Calculations on SiO2(100) (P4_12_12) on top of rhombohedral BaTiO3(11-20), lattice match 2 with r²SCAN+rVV10 yield a shortest interfacial contact distance of 1.60 angstrom. Calculations on BaCo(PO4)2 (R-3) (evaluated at temperature T = 300 K) with r²SCAN+U yield a median group velocity of heat-carrying phonons along the direction of highest thermal conductivity of 2.2 km/s and a median lifetime of heat-carrying phonons along the direction of highest thermal conductivity of 4.8 ps. Calculations on Mg-site Sc (Sc_Mg) in MgNH (magnesium imide) (P6/m) (Wyckoff 6j, x = 0.07, y = 0.43, z = 0) with hybrid DFT (HSE06) yield a (+1/0) CTL above the VBM of 3.39 eV and a donor ionization energy (+1/0) of 0.12 eV. With PET-MAD-S 1.6 (machine-learned potential), we obtain for Au4AgIn (Cmmm) a formation enthalpy of -0.09 eV/atom. Calculations on ordered Cd0.5Zn0.5S0.5Se0.5 (P3m1) with hybrid DFT (HSE06) yield a lowest zone-center optical phonon frequency (negative if imaginary) of 27.35 cm-1. Calculations on LuCr4Cm3O12 (Pm) with r²SCAN+U yield an E above hull of 6 meV/atom, a ρ_calc of 9.67 g/cm3, a total magnetization of 0.00 μB per formula unit and a formation enthalpy with spin-orbit coupling of -3.080 eV/atom. With r²SCAN+rVV10, we obtain for BaSrVS4 (P2_1/m) a density of states effective mass for electrons of 2.7 m_0, a Nc at 300 K of 1.1e+20 per cm³, a separation between the lowest conduction band and the next one of the same spin of 0.01 eV, a spin splitting between the conduction band edges of 0.64 eV, a hole mass of 4.4 m_0 and a hole density-of-states effective mass of 4.0 m_0. Calculations on NaGa(SeO4)2 (C2/m) with DFT (r2SCAN) yield an atomic volume of 13.0 A^3/atom.